DFT results

tetragonal SnF4 (001)/hexagonal MoSe2 (0001) by r²SCAN+rVV10 → work of separation 0.239 J/m^2, shortest interatomic distance across the interface 3.09 angstrom, dipole-induced potential shift at the interface 1.70 eV
film of CuAu (101) on TaN (10−11) (ε-TaN structure) by r²SCAN+rVV10 → work of separation 2.71 J/m^2, adhesion energy Wad (capped at twice the metal's surface energy) 2.71 J/m^2, interfacial separation 1.65 angstrom
cubic KI (100)/rhombohedral Ga7Te10 (01-12) by r²SCAN+rVV10 → work of separation 0.208 J/m^2, shortest interatomic distance across the interface 2.79 angstrom, dipole-induced potential shift at the interface -0.840 eV
P63/mmc Ho(10-10) on P63mc AlN(11-20), fit 4 by r²SCAN+rVV10 (remark: this method failed a lab check: work of separation) → work of separation 2.33 J/m^2
F-43m SiGe(110) on Fm-3m K2SiF6(110) by r²SCAN+rVV10 → work of separation 0.242 J/m^2, shortest interatomic distance across the interface 1.94 angstrom, dipole-induced potential shift at the interface 1.68 eV
rhombohedral CdCl2 (0001)/InSe (0001) [P-6m2] by r²SCAN+rVV10 → work of separation 0.228 J/m^2, shortest interatomic distance across the interface 3.81 angstrom, dipole-induced potential shift at the interface 0.00543 eV
hexagonal GaN (10-10)/monoclinic ScNbO4 (010) by r²SCAN+rVV10 → work of separation 1.82 J/m^2, shortest interatomic distance across the interface 1.97 angstrom, dipole-induced potential shift at the interface 0.61 eV
hexagonal Zn (0001)/tetragonal CdZnTe2 (100) [zincblende (110)] by r²SCAN+rVV10 (remark: this method failed a lab check: work of separation) → work of separation 0.499 J/m^2